Within r2SCAN+rVV10, SnMoSe4 (P2/m) is found to have a unit-cell volume of 142.7 Å³, a number of formula units Z of 1 and a volume per atom of 23.78 Å³.
Within PET-OMat-S (machine-learned potential), MgZr5Zn4 (P4/mmm) is found to have a volume of the unit cell of 192.8 Å³ and a number of formula units Z of 1.
Within SevenNet-l3i5 (machine-learned potential), BaMgTe₂ (Cm, no. 8) is found to have a unit cell volume of 278.4 Å³ and a number of atoms in the cell of 8.
Ga₃LaNi (I4mm, no. 107) was studied in r²SCAN, where its cell volume (10 atoms) equals 187.4 Å³.
CsF₆Pt (R3̄m, no. 166) was studied in r²SCAN, where its cell volume V (hexagonal axes) equals 433.9 Å³ and its number of formula units Z equals 3.
ReTa (Pm3̄m, no. 221) was studied in SevenNet-0 (machine-learned potential), where its cell volume (Z = 1) equals 32.90 Å³.
Within vdW-DF-cx, laitakarite (Bi₄Se₃) is found to have a volume of the conventional unit cell (hexagonal axes) of 646.2 Å³ and a number of atoms in the cell of 21.
Within GFN1-xTB (tight binding), RuO2 (P42/mnm) is found to have a cell volume of 63.32 Å³, a number of formula units Z of 2 and a volume per atom of 10.55 Å³.
Mg₂N₄SiSn (I4̄, no. 82) was studied in MACE-MPA-0 (machine-learned potential), where its unit cell volume equals 201.8 Å³, its number of formula units Z equals 2 and its volume per atom equals 12.61 Å³.
K3AgAl4O8 (P212121) was studied in r2SCAN+rVV10, where its volume of the conventional unit cell (64 atoms) equals 870.4 Å³.
Ca₄GeIr₄Si₃ (R3, no. 146) was studied in MACE-MPA-0 (machine-learned potential), where its conventional cell volume (hexagonal axes, 36 atoms) equals 776.6 Å³.
AsN₂SbZr₄ (P6̄m2, no. 187) was studied in mBEEF, where its cell volume V (8 atoms) equals 130.9 Å³.